Computed values

When rhombohedral ZnZr4S8 in R-3m is calculated with r²SCAN, the unscreened intraband plasma energy is 2.60 eV, the smallest principal Drude plasma energy ħω_p is 1.98 eV, the energy of the lowest-lying plasmon is 19.48 eV, the percentage of solar radiation absorbed by an opaque slab is 70 %, the daylight transmission at 10 nm thickness is 62 % and the spectral extent of optical hyperbolicity is 0.00 eV.

When titanium incorporated on the ruthenium sublattice in rhombohedral RuTlF6 in R-3 (1/4 substitution) is calculated with PBEsol+DMFT, the largest persistent d-electron local moment in the paramagnet is 2.653 Bohr magnetons and the largest unscreened (instantaneous) d-shell local moment is 2.864 Bohr magnetons.